Simulation summary

According to r²SCAN, Rb3H6TeO6Cl3 (space group R-3c, no. 167) (remark: has imaginary modes) has an ε∞ of 2.42, a n of 1.55, a birefringence δ of 0.013, a sub-gap reflectivity R of 0.047, an electronic polarizability of 24.8 Å³ per formula unit and a highest longitudinal-optic (LO) polar mode frequency of 3440 1/cm.